First-principles data

r2SCAN+U run on CrSb3(PO4)6 (R3) finished: elastic constant (C15) = 4.8 GPa
r2SCAN+rVV10 run on BaGaSb3 (Cc) finished: elastic constant (C44) = 6.6 GPa, elastic constant (C55) = 12.2 GPa, elastic constant (C66) = 25.4 GPa, elastic constant (C15) = -1.9 GPa, elastic constant (C25) = -2.2 GPa, elastic constant (C35) = 1.4 GPa
r2SCAN run on Hf2TaVGe2 (Immm) finished: elastic constant (C11) = 206 GPa, elastic constant (C12) = 166 GPa, elastic constant (C13) = 95.9 GPa, elastic constant (C22) = 245 GPa, elastic constant (C23) = 104 GPa, elastic constant (C33) = 328 GPa
r2SCAN run on TaWGe (P-62m) finished: elastic constant (C11) = 390 GPa, elastic constant (C12) = 182 GPa, elastic constant (C13) = 179 GPa, elastic constant (C33) = 338 GPa, elastic constant (C44) = 139 GPa
r2SCAN+rVV10 run on Rb3KAu2As2 (Pm) finished: elastic constant (C11) = 39.5 GPa, elastic constant (C12) = 12.6 GPa, elastic constant (C13) = 24.5 GPa, elastic constant (C22) = 31.3 GPa, elastic constant (C23) = 17.9 GPa, elastic constant (C33) = 37.4 GPa
r2SCAN run on Ca2Pt2Zn3 (C2/m) finished: elastic constant (C46) = 1.9 GPa
r2SCAN+rVV10 run on CdIn2GeAs4 (I-42m) finished: elastic constant (C11) = 89.4 GPa, elastic constant (C12) = 48.0 GPa, elastic constant (C13) = 49.7 GPa, elastic constant (C33) = 83.6 GPa, elastic constant (C44) = 40.5 GPa, elastic constant (C66) = 38.6 GPa
r2SCAN run on ScAs3O9 (Cc) finished: elastic constant (C11) = 86.8 GPa, elastic constant (C12) = 32.5 GPa, elastic constant (C13) = 15.1 GPa, elastic constant (C22) = 80.8 GPa, elastic constant (C23) = 25.5 GPa, elastic constant (C33) = 55.4 GPa
r2SCAN run on Mg2RuSi2 (C2/m) finished: elastic constant (C44) = 26.0 GPa, elastic constant (C55) = 58.3 GPa, elastic constant (C66) = 55.4 GPa, elastic constant (C15) = 0.0 GPa, elastic constant (C25) = 11.3 GPa, elastic constant (C35) = 1.9 GPa
r2SCAN+rVV10 run on C16H10Br12 (P-1) finished: elastic constant (C44) = 6.3 GPa, elastic constant (C55) = 7.8 GPa, elastic constant (C66) = 6.3 GPa, elastic constant (C14) = 0.1 GPa, elastic constant (C15) = 1.3 GPa, elastic constant (C16) = 0.5 GPa
r2SCAN+rVV10 run on Cu2HgSnTe3S (Cm) finished: elastic constant (C11) = 86.8 GPa, elastic constant (C12) = 30.5 GPa, elastic constant (C13) = 48.4 GPa, elastic constant (C22) = 91.0 GPa, elastic constant (C23) = 47.3 GPa, elastic constant (C33) = 74.0 GPa
r2SCAN run on CaRuRhP2 (I-4m2) finished: elastic constant (C11) = 291 GPa, elastic constant (C12) = 119 GPa, elastic constant (C13) = 67.5 GPa, elastic constant (C33) = 134 GPa, elastic constant (C44) = 79.0 GPa, elastic constant (C66) = 143 GPa